Computed values

* Ag2CuSbS4 (space group I-42m, no. 121): r²SCAN combined compliance S11 + S12 (0 K) 18.8 1/TPa, S13 at 0 K -12.0 1/TPa, S33 at 0 K 27.1 1/TPa
* ferroelectric LiTaO3: r²SCAN combined compliance S11 + S12 (0 K) 4.26 1/TPa, S13 at 0 K -1.23 1/TPa, S33 at 0 K 4.32 1/TPa